Simulation summary

GeO6SnTi2 (space group Pm, monoclinic) / r2SCAN+rVV10 / volume of the unit cell: 137.5 Å³ / number of formula units Z: 1
Cd2MgO3 (space group P3m1, trigonal) / vdW-DF / conventional cell volume: 96.53 Å³ / number of formula units Z: 1 / volume per atom: 16.09 Å³
Mo3NiRu2 (space group P-6m2, hexagonal) / SevenNet-0 (machine-learned potential) / cell volume V: 86.62 Å³ / number of formula units Z: 1
C6Si5Ti (space group P3m1, trigonal) / DFT-LDA / cell volume V (12 atoms): 127.7 Å³ / volume per atom: 10.64 Å³